DFT results

Formula & Symmetry & Theory & Result \\
\hline
AlAg$_2$Li$_2$ & C2/m & r2SCAN meta-GGA & frequency of the uppermost Al NQR line 0.956 MHz \\
TaFeRa$_2$O$_6$ & Fm$\bar{3}$m & r2SCAN+U & frequency of the uppermost Ta NQR line 1.23 MHz; V$_{zz}$ at the O nucleus 4.15 ×10²¹ V/m²; O-site field-gradient asymmetry parameter 0.00; magnitude of the O quadrupole coupling constant 2.57 MHz; frequency of the uppermost O NQR line 0.771 MHz \\
SnMgCs$_2$Br$_6$ & Fm$\bar{3}$m & r2SCAN+rVV10 & frequency of the uppermost Br NQR line 74.6 MHz \\
Y2ZrInO & P4/mmm & r2SCAN meta-GGA & frequency of the uppermost O NQR line 0.383 MHz \\
Fe$_4$MgAs$_{12}$ & Im$\bar{3}$ & r2SCAN meta-GGA & frequency of the uppermost As NQR line 60.8 MHz \\